Simulation summary

Q: What does r2SCAN give for TiPtZnAl [F-43m]?
A: The L* is 74, the CIELAB a* (+ red, − green) is 2, the CIELAB b* is 9 and the metric chroma C*_ab is 9.

Task: estimate the r²SCAN+rVV10 result for RbK₂Cu₃Sb₂ [R-3m].
Answer: electric field gradient (EFG) V_zz at rubidium nuclei -1.41 ×10²¹ V/m², asymmetry parameter η of the Rb EFG tensor 0.00, size of the Rb NMR quadrupolar coupling C_Q 4.55 MHz, highest-frequency Rb NQR line 2.28 MHz, electric field gradient (EFG) V_zz at potassium nuclei 1.73 ×10²¹ V/m² and asymmetry parameter η of the K EFG tensor 0.00

Q: What does r²SCAN + spin-orbit coupling give for LaInIrO₆ [P-31c]?
A: The magnetic anisotropy constant K is 3.57 MJ/m³ and the magnetocrystalline energy is 2.9 meV per magnetic atom.

Q: What does r2SCAN give for Sr₂NiZn₆ [P-3m1]?
A: The electric field gradient (EFG) V_zz at strontium nuclei is 0.89 ×10²¹ V/m², the asymmetry parameter η of the Sr EFG tensor is 0.00, the size of the Sr NMR quadrupolar coupling C_Q is 6.57 MHz, the highest-frequency Sr NQR line is 1.10 MHz, the electric field gradient (EFG) V_zz at nickel nuclei is 0.84 ×10²¹ V/m² and the asymmetry parameter η of the Ni EFG tensor is 0.00.

Task: estimate the HSE06 result for Cd₅STe₄ [R3m] (uniaxially strained by -0.8% along [1-100]).
Answer: theoretical band gap E_g 1.11 eV

Q: What does r²SCAN+U give for KFeAs2O7 [P-1]?
A: The n(K 3p) per atom summed over filled states is 6.0, the centroid of the occupied K 3p PDOS (E_VBM = 0) is -10.86 eV, the n(Fe 3d) per atom summed over filled states is 5.6, the centroid of the occupied Fe 3d PDOS (E_VBM = 0) is -5.44 eV, the n(As 4s) per atom summed over filled states is 0.5 and the centroid of the occupied As 4s PDOS (E_VBM = 0) is -8.58 eV.

Q: What does r²SCAN+rVV10 give for wurtzite silicon carbide?
A: The mass density is 3.23 g cm⁻³, the formation energy ΔE_cp relative to the most competing phases is -319 meV/atom and the E_coh is 6.58 eV per atom.
As measured, it has a density of 3.2 g/cm³ (2H wurtzite, single crystal, X-ray density, X-ray diffraction). As measured, SiC (phase not stated) has a cohesive energy of 1230 kJ/mol, or 6.374 eV per atom (298 K, enthalpy of atomization at 25 C).

Q: What does r2SCAN give for Zr2AgGa [Fm-3m]?
A: The ε_2^inter(3 eV) is 12 and the ε_2^inter(5 eV) is 7.7.

Q: What does r²SCAN+rVV10 give for LiScTeSe [P3m1]?
A: The energy separation ΔE to the next valence band is 0.00 eV.

Task: estimate the PBEsol result for Fe₈B₃C [P422].
Answer: net magnetic moment μ 1.11 Bohr magnetons per atom

Q: What does r2SCAN give for Sc₅In₂Te₂ [Cmce]?
A: The stiffness coefficient c44 is 36.2 GPa, the stiffness coefficient c55 is 39.4 GPa and the stiffness coefficient c66 is 29.3 GPa.

Q: What does r²SCAN+rVV10 give for the WB (110) (α-MoB type)/Ce (001) interface?
A: The interfacial cleavage energy is 3.12 J/m^2, the work of adhesion W_ad (at most 2γ_metal) is 2.92 J/m^2, the Young contact angle θ_Y is 0 degrees and the equilibrium interface separation d_eq is 2.13 Å.